Simulation summary

DFT-r2SCAN predicts that PbGa2O4 (space group Ama2) has a formation energy of -1.85 eV per atom.
r2SCAN+rVV10, against HSE06's band edges gives a zinc-on-silicon substitution in Ag2CdSiSe3S (space group Cm) a defect's deepest level, from the nearer band edge of 0.45 eV.
r2SCAN+rVV10 gives Ba2In2Se5 (space group C2/c) a calculated least direct gap of 1.73 eV.
r2SCAN+rVV10 predicts that the (111) RhNi3 surface (space group Pm-3m) (6.2 Å film) (remark: doubtful) has a surface energy of 2.29 J/m².
r2SCAN+rVV10 gives glassy Al0.65Si0.35O1.117N0.372 (remark: a learned potential made the glass) a harmonic heat capacity (500 K) of 0.994 J/(g K) and a harmonic heat capacity (600 K) of 1.05 J/(g K).
DFT-r2SCAN gives La7Ni5In6Ge3 (space group P-6) a states at the Fermi level of 0.53 per eV per atom.
DFT-HSE06 predicts that the (112) CuAu-ordered Ga2SbAs surface (space group P-4m2) (Ga2SbAs-terminated, with Ga2SbAs beneath, from the bulk band edges) has a surface electron affinity of 4.23 eV.
DFT-r2SCAN gives BiGaO3 (space group Pmc21) (at 300 K) a lattice thermal conductivity (a) of 4.9 W/(m K), a lattice thermal conductivity (b) of 2.2 W/(m K) and a lattice thermal conductivity (c) of 1.7 W/(m K).